At the r2SCAN meta-GGA level, sphalerite (zinc sulphide) (temperature: 300) shows a lattice thermal conductivity along c at 300 K by the Boltzmann equation in r2SCAN of 35.91 W/(m K). In the lab, ZnS (F-43m) shows a thermal conductivity of 26.6 W/(m K) (sphalerite, single crystal, 273 K).